r2SCAN run on Hf2CBi [P63/mmc] finished: average QTAIM atomic volume of Hf = 14.0 Å³, average QTAIM atomic volume of C = 15.0 Å³, average QTAIM atomic volume of Bi = 29.6 Å³
r²SCAN+U+rVV10 run on Ag₃Mn₂Br₈ [C2/m] finished: average QTAIM atomic volume of Ag = 19.2 Å³, average QTAIM atomic volume of Mn = 14.8 Å³, average QTAIM atomic volume of Br = 34.9 Å³